Calculated properties

DFT (PBEsol) predicts that Be2Si2PAs3 [C2] has a hole mass (harmonic mean over directions) of 0.254 m_e and a median energy of the optical transitions of 4.395 eV.
r²SCAN+rVV10 gives NaAuBr4·2H2O [Pnma] an electrons per atom (filled shells, Au 5d) of 9.2, a band centre from the valence band top (filled shells, Au 5d) of -3.80 eV, an electrons per atom (filled shells, O 2p) of 5.0, a band centre from the valence band top (filled shells, O 2p) of -4.33 eV, an electrons per atom (filled shells, H 1s) of 0.4 and a band centre from the valence band top (filled shells, H 1s) of -7.24 eV.
r2SCAN meta-GGA predicts that V3Cr2Ga [P4/mmm] has an electrons per atom (filled shells, Ga 4p) of 2.6 and a band centre from the Fermi level (filled shells, Ga 4p) of -3.21 eV.
r2SCAN meta-GGA gives Ba4MnFeTa2O12 [P42/mmc] an energy above competing phases of 22 meV/atom.